With GW (G0W0 from PBE), we obtain for half-Heusler ZnLiP (at 12 GPa) a calculated E$_{gap}$ of 1.6 eV. As measured, ZnLiP (F-43m) at ambient pressure has a band gap of 2.04 eV (direct).
Calculations on orthorhombic HgCuSBr (space group No. 26) with HSE06 yield a calculated E$_{gap}$ of 1.8 eV.
With GW (G0W0 from PBE), we obtain for trigonal B$_{2}$NP (space group No. 156) a calculated E$_{gap}$ of 1.2 eV.
Calculations on BaAlGeH (space group P3m1) (+2% biaxial strain in the (0001) plane, other dimensions held) with PBEsol yield a calculated E$_{gap}$ of 0.6 eV.
With r²SCAN+rVV10, we obtain for lonsdaleite Ge (remark: doubtful: so small a gap may close between the k-points) a calculated E$_{gap}$ of 0.0 eV.
Calculations on zinc-blende ZnSe (space group F-43m) (-1% uniaxial strain along [001]) with GW (G0W0 from PBE) yield a calculated E$_{gap}$ of 2.3 eV. When ZnSe (F-43m) is measured, the band gap is 2.7 eV (p-type).
With HSE06+D3, we obtain for hexagonal LuI$_{3}$ (space group No. 194) a calculated E$_{gap}$ of 2.5 eV. Experimentally, LuI3 (R-3) has a band gap of 4.2 eV.
Calculations on cubic HgF$_{2}$ (space group No. 225) (-2.4% uniaxial strain along [111], other dimensions held) with HSE06@PBE yield a calculated E$_{gap}$ of 2.9 eV.